Task: estimate the DFT (r2SCAN) result for B20 manganese monogermanide.
Answer: net moment 0.00 μB/formula unit

Task: estimate the DFT (r2SCAN) result for AlGa3Mn3Ni9 (Pm-3m).
Answer: net moment 15.21 μB/formula unit